First-principles data

AlIn$_3$S$_6$ [Cm] | rVV10 | lowest optical-branch frequency at the BZ center (negative for an imaginary mode): -41.01 cm⁻¹
In$_6$P$_4$AsSb [P3m1], neutral missing indium atom ($\mathrm{v_{In}}$) (site 1 of 6), 36-atom cell, from the pure elements | DFT (PBEsol) (remark: doubtful) | formation energy: 3.98 eV
Sc2ZrAg [Imm2] | r2SCAN meta-GGA | scandium 3d density of states at the Fermi energy per eV per scandium atom: 0.60 | zirconium 4d density of states at the Fermi energy per eV per zirconium atom: 1.17 | silver 4d density of states at the Fermi energy per eV per silver atom: 0.077
AlIn$_5$P$_4$As$_2$ [P3m1], on the lattice of Ga5AlP4As2 | HSE06 hybrid DFT | calculated energy gap: 0.67 eV